First-principles data

HSE06, on the structure from r²SCAN, of the electrons alone, at long wavelengths gives Gd3YO6 in R-3, no. 148 a HSE06-calculated refractive-index anisotropy Δn of 0.015 and a refractive index n (HSE06) of 1.920.